Simulation summary

1. K₂P₂O₅F₂ in C2/c: r2SCAN + SOC energy separation of the spin-split valence bands 0.00 meV, coefficient α of the SOC-induced valence-band spin splitting 0.00 eV Å, conduction-band spin splitting 0.00 meV, CB spin-splitting coefficient α 0.00 eV Å
2. PtTi in P4/mmm: GGA-PBEsol formation energy -0.9 eV per atom
3. AgInTeSe in Cc, (110) surface, ending in Ag over Te, from the bulk band edges: HSE E_vac − E_VBM 5.4 eV
4. ScHf₃Ga₁₂ in P4mm: r²SCAN main component V_zz of the EFG tensor at Sc 0.62 ×10²¹ V/m², η_Q(Sc) 0.00, Sc quadrupolar coupling magnitude 3.30 MHz, Sc NQR frequency ν_NQR (highest line) 0.707 MHz
5. CsRb2YF6 in C2/m: r²SCAN hull distance 32 meV/atom, cohesive energy per atom 4.70 eV per atom, density 3.76 g cm⁻³
6. ThIrSb in F4̄3m: r2SCAN+rVV10 shifted to the HSE06 gap direct-transition absorption coefficient α(589 nm) 37 per μm, photovoltaic efficiency limit of a 0.5 μm film from direct optical transitions 29.9 %
7. Ho₂Cr₂O₇ in P1: r2SCAN+U (remark: 4f moments left out) largest atomic magnetic moment 1.74 Bohr magnetons, magnetic polarization J 0.37 T, ferromagnetic stabilization energy relative to the lowest competing magnetic order 3 meV per magnetic atom
8. C14H16O2Pd in C2221: r2SCAN+rVV10 shifted to the HSE06 gap calculated onset energy in excess of the band gap E_g 0.02 eV, direct absorption onset at α = 10 μm⁻¹ 3.01 eV, direct-transition absorption coefficient α(589 nm) 0.00 per μm, photovoltaic efficiency limit of a 0.5 μm film from direct optical transitions 4.4 %
9. ScAsO4·H2O in P-1: r²SCAN c-axis hole mass m_h,c 4.4 m₀, hole effective mass along a direction 13° from [110] 7.5 m₀, hole effective mass along a direction 8° from [11̄0] 19 m₀
10. Ge₃(PO₄)F₃ in P1, p-type carriers: r2SCAN + SOC thermoelectric power at 600 K and a carrier density of 1e+18 cm⁻³ 735 μV/K, thermoelectric power at 600 K and a carrier density of 1e+19 cm⁻³ 537 μV/K, thermoelectric power at 600 K and a carrier density of 1e+20 cm⁻³ 342 μV/K, thermoelectric power at 600 K and a carrier density of 1e+21 cm⁻³ 164 μV/K
11. CuIn₅S₈ thiospinel, at 600 K: r²SCAN cubic-to-harmonic force ratio in percent at classical thermal displacements 28, percent of heat-carrying phonon scattering due to four-phonon processes 17, percentage of lattice thermal conductivity from wave-like tunnelling 18
12. LiNb₂OTe₄Cl₁₀ in P1: r2SCAN+rVV10 density of states at the Fermi energy 0.22 per eV per atom
13. MnIr₄ in I4/m: r²SCAN (remark: not the ground state) net spin moment 0.7 μB per atom
14. Ba₂MnAs₂ in Ibam, at 600 K: r2SCAN+rVV10 phonon thermal conductivity along the a axis 0.87 W/m·K, phonon thermal conductivity along b 0.72 W/m·K, κ_ph ∥ c 1.3 W/m·K
15. AgHf₄N₃ in R3̄m: r²SCAN elastic modulus c11 381 GPa, elastic modulus c12 108 GPa, elastic modulus c13 126 GPa, elastic modulus c33 304 GPa, elastic modulus c44 97.1 GPa, elastic modulus c14 -30.5 GPa
16. Rb₂SiTe₅ in I4/mcm: HSE calculated smallest valence-to-conduction band separation at the same k-point 1.20 eV, calculated band gap in the presence of spin-orbit coupling 1.01 eV
17. In5AlP5Sb in P3m1, +2% uniaxial strain along [1-100]: r²SCAN lattice constant a 4.248 Å, lattice constant c 20.61 Å, density 4.587 g cm⁻³, average nearest-neighbor distance 2.533 Å, distance from phosphorus to the closest atom in its first coordination shell 2.357 Å, first-shell P bond distance (max.) 2.586 Å
18. Hf₄MnRu₃ in Pmmm: r²SCAN bulk modulus B 199 GPa
19. Tl₂MnCl₄ in P2₁/m, (001) surface: r2SCAN+rVV10 specific surface energy 0.2 J m⁻²
20. Ca2Ni7InP3 in I-4m2: r²SCAN plasma energy ħω_p 3.01 eV, rms band velocity at the Fermi level 2.99 ×10⁵ m/s, bulk resistivity × electron mean free path 17.7 ×10⁻¹⁶ Ω m², lowest Drude plasma frequency 1.19 eV, maximum Drude plasma frequency 3.59 eV, electrical resistivity times electron mean free path (ρ·λ) for transport along the best axis 12.4 ×10⁻¹⁶ Ω m²
21. Mn₆Co₅Ge in Cmmm, (132) surface: r²SCAN E_vac − E_F 4.4 eV
22. SrRuO3 in Pnma, dilute Ta solute: r²SCAN (remark: it replaces Ru) ΔH_sol at saturation 0.00 eV, volume change 4.3 Å³ per solute atom
23. BaCaZnAs₂ in Cmc2₁, at 600 K: r2SCAN+rVV10 median MFP of heat-carrying phonons 14 nm, thermal-conductivity-weighted median phonon group velocity 2.1 km/s, median relaxation time of heat-carrying phonons 5.5 ps
24. double perovskite Ba₂MgMoO₆, Mo on the Mg site (MoMg), in the growth that favours it most: r2SCAN with HSE06 band edges (remark: further charges may be stable) formation energy (E_F = E_g/2) -5.51 eV